Computed values

r2SCAN+rVV10 run on ethylene glycol (C2H6O2) finished: unit cell volume = 294.8 Å³, number of atoms in the cell = 40
HSE06 run on KNaPo (P4/nmm) finished: unit-cell volume (6 atoms) = 226.5 Å³
r2SCAN run on LiAlSn2(BO3)4 (R-3) finished: unit cell volume (hexagonal axes, 60 atoms) = 554.4 Å³
r2SCAN run on Ga2SeTe2 (Imm2) finished: conventional cell volume = 302.6 Å³, number of atoms in the cell = 10, volume per atom = 30.26 Å³
PBEsol run on Zn2Cd4SeTe5 (P3m1) finished: cell volume V = 371.8 Å³, number of formula units Z = 1
PBEsol run on BaPdAs (P-6m2) finished: unit cell volume = 75.83 Å³, number of atoms in the cell = 3
PBE run on TaVS5 (I4mm) finished: unit cell volume = 446.2 Å³, number of formula units Z = 2
LDA run on Hf3Ti3CoSeS (P-6) finished: unit cell volume (9 atoms) = 139.5 Å³, volume per atom = 15.50 Å³
PBEsol run on Mg2HfO4 (Pbam) finished: volume of the conventional unit cell (Z = 2) = 158.1 Å³
r2SCAN run on GeTiO4 (F-43m) finished: unit-cell volume = 550.7 Å³, number of atoms in the cell = 24, volume per atom = 22.94 Å³
r2SCAN run on ScHf3Ni2 (Fmm2) finished: unit-cell volume = 428.6 Å³, number of atoms in the cell = 24
MACE-MPA-0 (machine-learned potential) run on Na2Ge2Se5 (Cmcm) finished: unit cell volume = 2081 Å³, number of atoms in the cell = 72
mBEEF run on LiAlS2 (P63/mmc) finished: cell volume (Z = 2) = 153.8 Å³
r2SCAN+U+rVV10 run on CsMnWBr6 (Pmma) finished: volume of the conventional unit cell (18 atoms) = 626.8 Å³
r2SCAN run on Ti4V4Fe15Si9 (F-43m) finished: cell volume V (Z = 4) = 1467 Å³
MACE-MPA-0 (machine-learned potential) run on ScInAlN3 (P3m1) finished: cell volume V = 65.92 Å³, number of atoms in the cell = 6, volume per atom = 10.99 Å³
PBEsol run on La3Mg5ScGa6 (F222) finished: volume of the unit cell = 1356 Å³, number of formula units Z = 4
PBE run on MoW2O9 (P-3m1) finished: cell volume V (12 atoms) = 169.0 Å³
LAK run on CuAg2Sn (Fm-3m) finished: volume of the unit cell = 305.4 Å³, number of atoms in the cell = 16
AM05 run on Pb3SeTe2 (Immm) finished: volume of the unit cell (Z = 2) = 391.5 Å³
PET-OMAD-S (machine-learned potential) run on Ga2InPAs2 (I-4m2) finished: cell volume V (12 atoms) = 282.4 Å³
PET-OMat-S (machine-learned potential) run on YbTe (Fm-3m) finished: unit cell volume (8 atoms) = 221.8 Å³
LDA run on Zr3Rh2IrIn3 (P-6) finished: unit-cell volume (Z = 1) = 161.6 Å³, volume per atom = 17.96 Å³
PET-MAD-S 1.6 (machine-learned potential) run on Cu2ZnSnS2Se2 (Fmm2) finished: volume of the unit cell = 686.7 Å³, number of formula units Z = 4